Simulation summary

At the r2SCAN level, Cu$_3$Zn$_4$Ga (Pmma, No. 51) shows a density of states at the Fermi level of 0.22 per eV per atom.
At the r2SCAN level, a neutral Mn-on-Li antisite (MnLi) in LiMnO$_4$ (Cmcm, No. 63) (supercell of 48 atoms) shows a total magnetic moment per cell of 6 μ_B and a highest spin magnetic moment among all atomic sites of 3.454 μ_B.
At the HSE06 + spin-orbit coupling level, negative charge carriers (e⁻) in TiSb$_2$ (I4/mcm, No. 140) shows a thermopower at 600 K for a doping level of 1e+18 cm⁻³ of -31 uV/K, a thermopower at 600 K for a doping level of 1e+19 cm⁻³ of -31 uV/K, a thermopower at 600 K for a doping level of 1e+20 cm⁻³ of -33 uV/K and a thermopower at 600 K for a doping level of 1e+21 cm⁻³ of -42 uV/K.
At the r2SCAN level, HfTiAs$_2$Te$_2$ (Imm2, No. 44) shows an electron occupation of the 4p subshell per arsenic atom of 3.6, an occupied As 4p band center relative to the Fermi level of -3.20 eV, an electron occupation of the 5s subshell per tellurium atom of 1.8, an occupied Te 5s band center relative to the Fermi level of -11.54 eV, an electron occupation of the 5p subshell per tellurium atom of 4.2 and an occupied Te 5p band center relative to the Fermi level of -3.22 eV.